DFT results

Ca2AlGe2 in C2/m; r2SCAN; unit cell volume (20 atoms): 460.8 Å³; volume per atom: 23.04 Å³
Na4SnPb3Br12 in I4/m; PBEsol; cell volume V (Z = 2): 1427 Å³
C54 TiSi2 in Fddd; PBEsol; unit cell volume (24 atoms): 330.9 Å³
Hf3Ru4Al in Pmmm; r2SCAN; unit cell volume (Z = 1): 127.9 Å³
Ni4AlPSe4 in P3m1; r2SCAN+rVV10; volume of the unit cell (Z = 1): 165.2 Å³; volume per atom: 16.52 Å³
Ca2HfZrSb4 in P2/m; PET-MAD-S 1.6 (machine-learned potential); volume of the conventional unit cell: 223.5 Å³; number of atoms in the cell: 8; volume per atom: 27.94 Å³
Ca4PAsI2 in P2/m; r2SCAN; cell volume V: 243.0 Å³; number of atoms in the cell: 8
TiFe2Si3 in Cmmm; MS-B86bl; volume of the conventional unit cell (Z = 2): 167.3 Å³
GaTeCl in Pnnm; r2SCAN+D3(BJ)-ATM; unit cell volume: 349.1 Å³; number of formula units Z: 4
SrPd2Sb in Pnma; PET-MAD-S 1.6 (machine-learned potential); volume of the unit cell (16 atoms): 359.8 Å³
Sr2AuAl in R3m; r2SCAN; volume of the unit cell (hexagonal axes): 432.5 Å³; number of formula units Z: 3; volume per atom: 36.04 Å³
GeBi2Ga2Te7 in P3m1; LDA; unit cell volume: 333.6 Å³; number of atoms in the cell: 12
sinoite (disilicon dinitride oxide); PBE; conventional cell volume: 243.5 Å³; number of formula units Z: 4
CaMn3GeO8 in Cm; r2SCAN; volume of the unit cell (Z = 2): 285.5 Å³
NbMo2 in P-3m1; PBEsol; unit cell volume: 49.19 Å³; number of formula units Z: 1
Rb2PtSe2 in Immm; PBEsol; unit-cell volume (Z = 2): 286.0 Å³
Tl5AcS4 in C2/m; r2SCAN+rVV10; cell volume V (Z = 2): 600.2 Å³
VIr4Ni3 in I4/mmm; HSE06; cell volume V (16 atoms): 200.4 Å³; volume per atom: 12.52 Å³
RuPt2Al4 in R-3m; PET-MAD-S 1.6 (machine-learned potential); unit cell volume (hexagonal axes, Z = 3): 317.4 Å³
monoclinic Ba2BiTaO6; PET-OMAD-S (machine-learned potential); unit cell volume (20 atoms): 311.3 Å³
W4ReSi10 in I4/m; r2SCAN; volume of the conventional unit cell: 399.9 Å³; number of formula units Z: 2
Sr3HfSnO7 in I4mm; MACE-MPA-0 (machine-learned potential); cell volume V (Z = 2): 355.5 Å³; volume per atom: 14.81 Å³
LaScGe3 in P63/mmc; r2SCAN; volume of the unit cell: 222.8 Å³; number of formula units Z: 2
InBiSe2 in R-3m; PBEsol; unit-cell volume (hexagonal axes, Z = 3): 327.8 Å³
Nb5N6 in P63/mcm; r2SCAN; unit-cell volume: 244.6 Å³; number of atoms in the cell: 22
BaSrAg2Ge6 in Amm2; optB88-vdW; conventional cell volume: 482.2 Å³; number of atoms in the cell: 20
Li2MgSnSe4 in I-4; PBEsol; volume of the conventional unit cell: 406.4 Å³; number of atoms in the cell: 16
Y4ScAlN6 in C2/m; HSE06; conventional cell volume: 313.9 Å³; number of formula units Z: 2; volume per atom: 13.08 Å³
strontium nitride hydride (Sr2NH) in R3m; PET-MAD-S 1.6+D3(BJ) (machine-learned potential); unit cell volume (hexagonal axes): 234.3 Å³; number of formula units Z: 3; volume per atom: 19.53 Å³
C11H8N2 in Cc; r2SCAN+rVV10; unit cell volume: 779.5 Å³; number of atoms in the cell: 84
In3AlSb4 in Fmm2; r2SCAN; unit-cell volume: 1077 Å³; number of atoms in the cell: 32
magnesium silicon phosphide (MgSiP2) in Pna21; PET-OMat-S (machine-learned potential); conventional cell volume (Z = 4): 341.0 Å³; volume per atom: 21.31 Å³